PET-OMAD-S (machine-learned potential) run on ordered GaP0.5Sb0.5 (P-4m2, tetragonal) finished: lowest q = 0 optical phonon frequency ν_opt (minus sign if imaginary) = 73.31 cm-1, mean linear expansion coefficient α at 300 K = 8.244 ppm/°C, α⊥c(300 K) = 4.418 ppm/°C, linear thermal expansion coefficient parallel to the c axis at 300 K = 15.90 ppm/°C, thermodynamic Grüneisen parameter γth at 300 K = 0.955, constant-pressure heat capacity at 300 K = 46.38 J/(mol K)
PET-OMAD-S (machine-learned potential) run on 4H-C finished: lowest q = 0 optical phonon frequency ν_opt (minus sign if imaginary) = 377.7 cm-1, mean linear expansion coefficient α at 300 K = 1.170 ppm/°C, α⊥c(300 K) = 1.143 ppm/°C, linear thermal expansion coefficient parallel to the c axis at 300 K = 1.224 ppm/°C, thermodynamic Grüneisen parameter γth at 300 K = 0.771, constant-pressure heat capacity at 300 K = 6.584 J/(mol K); vs experiment: C (diamond, Fd-3m): linear thermal expansion coefficient 1 10⁻⁶/K (300 K, type IIa), Grüneisen parameter 1.1 (derived from expansion, compressibility and heat capacity), heat capacity 6.113 J/(mol K) (298 K); C (graphite, P63/mmc): linear thermal expansion coefficient 1 10⁻⁶/K (single crystal, in the basal plane, average coefficient), linear thermal expansion coefficient 28.3 10⁻⁶/K (powder, along c, 273 to 1073 K, natural graphite, mean over 0-800 C, high-temperature X-ray diffraction)
DFT-PBEsol run on SrLiP (P63/mmc) finished: lowest q = 0 optical phonon frequency ν_opt (minus sign if imaginary) = 93.80 cm-1, mean linear expansion coefficient α at 300 K = 13.87 ppm/°C, α⊥c(300 K) = 18.79 ppm/°C, linear thermal expansion coefficient parallel to the c axis at 300 K = 4.016 ppm/°C, thermodynamic Grüneisen parameter γth at 300 K = 1.144, constant-pressure heat capacity at 300 K = 67.89 J/(mol K)
DFT-PBEsol run on RuCoGa2 (P4/mmm, tetragonal) finished: lowest q = 0 optical phonon frequency ν_opt (minus sign if imaginary) = 138.2 cm-1, mean linear expansion coefficient α at 300 K = 11.39 ppm/°C, thermodynamic Grüneisen parameter γth at 300 K = 2.293, constant-pressure heat capacity at 300 K = 97.28 J/(mol K), S_298.15 = 123.76 J/(mol K)
PET-OMAD-S (machine-learned potential) run on ordered AlAs0.5P0.5 (R-3m, rhombohedral) finished: lowest q = 0 optical phonon frequency ν_opt (minus sign if imaginary) = 117.8 cm-1, mean linear expansion coefficient α at 300 K = 12.39 ppm/°C, α⊥c(300 K) = 30.53 ppm/°C, linear thermal expansion coefficient parallel to the c axis at 300 K = -23.89 ppm/°C, thermodynamic Grüneisen parameter γth at 300 K = 1.520, constant-pressure heat capacity at 300 K = 46.88 J/(mol K)
PET-OMAD-S (machine-learned potential) run on D022 TiAl3 finished: lowest q = 0 optical phonon frequency ν_opt (minus sign if imaginary) = 200.6 cm-1, mean linear expansion coefficient α at 300 K = 13.33 ppm/°C, α⊥c(300 K) = 12.20 ppm/°C, linear thermal expansion coefficient parallel to the c axis at 300 K = 15.59 ppm/°C, thermodynamic Grüneisen parameter γth at 300 K = 1.708, constant-pressure heat capacity at 300 K = 89.96 J/(mol K); vs experiment: linear thermal expansion coefficient 13.5 10⁻⁶/K, linear thermal expansion coefficient 14 10⁻⁶/K, heat capacity 98.38 J/(mol K) (298 K)
DFT-PBEsol run on Ni3S2 (R32, rhombohedral) finished: lowest q = 0 optical phonon frequency ν_opt (minus sign if imaginary) = 193.7 cm-1, mean linear expansion coefficient α at 300 K = 10.17 ppm/°C, thermodynamic Grüneisen parameter γth at 300 K = 1.560, constant-pressure heat capacity at 300 K = 113.05 J/(mol K), S_298.15 = 122.05 J/(mol K); vs experiment: heat capacity 117.74 J/(mol K) (298 K), standard entropy 32 cal/(mol K) (298 K, includes extrapolation below 51 K, low-temperature calorimetry)
DFT-PBEsol run on Heusler ScPd2In (Fm-3m, cubic) finished: lowest q = 0 optical phonon frequency ν_opt (minus sign if imaginary) = 97.17 cm-1, mean linear expansion coefficient α at 300 K = 13.46 ppm/°C, thermodynamic Grüneisen parameter γth at 300 K = 2.330, constant-pressure heat capacity at 300 K = 100.16 J/(mol K), S_298.15 = 158.12 J/(mol K)